DFT results

LiZn2ScS4 (space group P3m1)
functional: PET-MAD, by thermodynamic integration
melting point predicted by a universal machine-learning interatomic potential: 1307 K
ΔH_fus (uMLIP): 114.4 kJ/mol
ΔV/V on melting (uMLIP): 7.9 %

MgSi (space group P21/m)
functional: PET-MAD, by thermodynamic integration
melting point predicted by a universal machine-learning interatomic potential: 958 K
ΔH_fus (uMLIP): 29.8 kJ/mol
ΔV/V on melting (uMLIP): 4.4 %

Ta3W5 (space group Im-3m)
functional: PET-MAD, by thermodynamic integration
melting point predicted by a universal machine-learning interatomic potential: 2669 K
ΔH_fus (uMLIP): 393.6 kJ/mol
ΔV/V on melting (uMLIP): 5.6 %

rock-salt TiN (space group Fm-3m)
functional: PET-MAD, by thermodynamic integration
melting point predicted by a universal machine-learning interatomic potential: 3945 K
ΔH_fus (uMLIP): 129.2 kJ/mol
ΔV/V on melting (uMLIP): 24.2 %
measured: melting point = 3223 K (NaCl type, congruent)

Zr5Al3 (space group I4/mcm)
functional: PET-OMat, by thermodynamic integration
melting point predicted by a universal machine-learning interatomic potential: 1502 K
ΔH_fus (uMLIP): 135.2 kJ/mol
ΔV/V on melting (uMLIP): 1.7 %
measured: Zr5Al3 (phase not stated): melting point = 1395 °C (incongruent)

ZrZn (space group Pm-3m)
functional: PET-MAD, by thermodynamic integration
melting point predicted by a universal machine-learning interatomic potential: 1524 K
ΔH_fus (uMLIP): 42.8 kJ/mol
ΔV/V on melting (uMLIP): 4.3 %
measured: melting point = 1050 °C (incongruent)

Hf2B3 (space group Cmcm)
functional: PET-MAD, by thermodynamic integration
melting point predicted by a universal machine-learning interatomic potential: 3239 K
ΔH_fus (uMLIP): 311.5 kJ/mol
ΔV/V on melting (uMLIP): 13.9 %

Ho4PdGa12 (space group Im-3m)
functional: PET-OMat, by thermodynamic integration
melting point predicted by a universal machine-learning interatomic potential: 1084 K
ΔH_fus (uMLIP): 301 kJ/mol
ΔV/V on melting (uMLIP): 8.2 %

Ti3Os5Ge2 (space group R-3m)
functional: PET-MAD, by thermodynamic integration
melting point predicted by a universal machine-learning interatomic potential: 2018 K
ΔH_fus (uMLIP): 441 kJ/mol
ΔV/V on melting (uMLIP): 10.8 %

TbCuGe (space group P63mc)
functional: PET-OMat, by thermodynamic integration
melting point predicted by a universal machine-learning interatomic potential: 1676 K
ΔH_fus (uMLIP): 97.2 kJ/mol
ΔV/V on melting (uMLIP): 8.6 %

zinc-blende BeSe (space group F-43m)
functional: PET-MAD, by thermodynamic integration
melting point predicted by a universal machine-learning interatomic potential: 1827 K
ΔH_fus (uMLIP): 60.8 kJ/mol
ΔV/V on melting (uMLIP): 31.6 %

Hf3Ge (space group I-4)
functional: PET-MAD, by thermodynamic integration
melting point predicted by a universal machine-learning interatomic potential: 2201 K
ΔH_fus (uMLIP): 106.8 kJ/mol
ΔV/V on melting (uMLIP): 3.1 %